First-principles data

Formula	Symmetry	Theory	Remark	Calculated electronic band gap [eV]	experimental value
Ti5Ru6As	Immm	DFT (r2SCAN)	-	0.00	-
MnPt2Se6	C2/m	hybrid DFT (HSE06)	-	0.40	-
Ba4SrPu3O12	Im-3m	hybrid DFT (HSE06)	-	1.28	-
CsTl2TmCl6	R3	hybrid DFT (HSE06)	4f levels left out	5.23	-
Mn4Pt3Ni	P4/mmm	PBEsol+DMFT	-	0.00	-
Ba5AgZn2	I4/mcm	DFT (r2SCAN)	-	0.00	-
Ca12Al14O33	I-4	PBE0	-	3.97	Ca12Al14O33 (I-43d): optical gap = 5.0 eV (approximate value, undoped insulating)
Ag3UCl2F6	C2/m	hybrid DFT (HSE06)	-	2.96	-
PdPtAuZn	I4/mmm	hybrid DFT (HSE06)	-	0.00	-
Ga4SbP3	P-43m	hybrid DFT (HSE06)	-	1.09	-
CsMgMnBr5	C2/c	hybrid DFT (HSE06)	-	4.80	-
FrAsP2O8	P-3	hybrid DFT (HSE06)	-	5.43	-